ZrTa₂P (Cmcm) by r²SCAN => bare Drude plasma energy 3.89 eV, minimum unscreened plasma energy over polarizations 3.69 eV, energy of the lowest plasmon mode 20.32 eV, solar-weighted absorptance of an optically thick sample 45 %, fraction of daylight transmitted by a 10-nm-thick film 23 %, bandwidth of hyperbolic dispersion 0.00 eV
HgSc4As4Se (R3m) by r²SCAN (remark: doubtful) => orientationally averaged effective hole mass (harmonic average) 0.657 m₀
substitutional Mg on the Ga site at the Pt(001)/GaN(0001) interface, 1.42×10¹⁴ per cm² by r²SCAN (remark: a lone dopant may differ; an idealized interface; this method failed its lab check on Si and Ge) => ΔSBH for electrons (doped − undoped) 0.23 eV
hexagonal TaSi₂(101̄0) on a cubic MgSe₂(100) substrate by r2SCAN+rVV10 => d_min (film–substrate) 2.30 Å, interface dipole Δ -0.26 eV
MnFeCo₆ (Amm2) by r²SCAN => average volume of manganese atoms by Bader partitioning 10.5 Å3, average volume of iron atoms by Bader partitioning 10.9 Å3, average volume of cobalt atoms by Bader partitioning 11.6 Å3
La₂SiO₅ (C2/c), O vacancy (V_O), site 4e at 0 0.25 0.25 by DD-RSH-CAM (remark: further charges may be stable) => double donor level (+2/+1) above Ev 4.80 eV, double donor level (+2/+1) below Ec 2.50 eV, donor level (+1/0) above Ev 5.20 eV, donor level (+1/0) below Ec 2.09 eV
Mn₂CrTe₆ (P3̄1m) by r2SCAN + SOC => MAE/V 0.53 MJ/m³, magnetic anisotropy energy (MAE) 0.26 meV per magnetic atom
KRhSe₂ (R3m), -1.5% biaxial strain in the (0001) plane by rev-vdW-DF2 => lowest zone-center optical phonon frequency (negative if imaginary) 103.4 1/cm
anticotunnite Na₂S by r²SCAN => n-type DOS effective mass 0.29 m₀, effective density of states for electrons at T = 300 K 3.8e+18 cm⁻³, energy offset of the second conduction band from the first 1.72 eV, effective hole mass 1.7 m₀, m*_DOS,h 2.8 m₀, NV (300 K) 1.2e+20 cm⁻³
Ba3Si2B6O16 (P-1) by r²SCAN => hole effective mass at 43° from the normal to the ab plane 6.4 m₀, hole effective mass mh* at 29° from the b* axis 15 m₀, hole band mass in a direction inclined at 28° to [100] 27 m₀
TaNb₂B₄(011) surface (Immm), Nb-terminated, with Ta beneath by r²SCAN => work function φ 4.1 eV
Al₄Se₃SCl₄ (P3m1) by rVV10 => orientationally averaged effective hole mass (harmonic average) 1.185 m₀, G_VRH 13.65 GPa, Young's modulus (Voigt–Reuss–Hill average) 34.97 GPa, single-crystal elastic constant C11 76.00 GPa, single-crystal elastic constant C12 23.37 GPa, single-crystal elastic constant C13 7.66 GPa